DFT results

## crystalline AlMo on Al2O3, with 4.5 interfacial O atoms per nm²
DFT-r2SCAN results
remark: a learned potential made the glass
metal work function after separation from the dielectric: 4.778 eV
work of separation W_sep without relaxation: 2.595 J m-2

## crystalline Rh3Ni on amorphous Al2O3 with 7 O/nm² between them
DFT-r2SCAN results
remark: a learned potential made the glass
metal work function after separation from the dielectric: 6.107 eV
work of separation W_sep without relaxation: 1.434 J m-2

## crystalline Y on ZrO2, with 4.5 interfacial O atoms per nm²
DFT-r2SCAN results
remark: a learned potential made the glass
metal work function after separation from the dielectric: 3.135 eV
work of separation W_sep without relaxation: 4.835 J m-2

## TaW on ZrO2
DFT-r2SCAN results
remark: a learned potential made the glass
metal work function after separation from the dielectric: 4.089 eV
work of separation W_sep without relaxation: 3.449 J m-2

## Mo3W on amorphous HfO2
DFT-r2SCAN results
remark: a learned potential made the glass
metal work function after separation from the dielectric: 3.979 eV
work of separation W_sep without relaxation: 2.534 J m-2

## PdSb on ZrO2
DFT-r2SCAN results
remark: a learned potential made the glass
metal work function after separation from the dielectric: 4.574 eV
work of separation W_sep without relaxation: 0.182 J m-2